## Cd2 Mg3 Te6 Zn1 (space group P-4m2, no. 115)
PBEsol results
volume of the conventional unit cell (Z = 1): 390.4 Å³

## Be1 F5 Sb1 (space group P1, no. 1)
r²SCAN+rVV10 results
volume of the conventional unit cell (14 atoms): 191.2 Å³

## TaW3Ni2 (space group Fmm2)
HISS results
volume of the conventional unit cell (24 atoms): 339.3 Å³

## O3 Ru1 Sr1 (space group Imma, no. 74)
r²SCAN results
volume of the conventional unit cell: 242.7 Å³
number of atoms in the cell: 20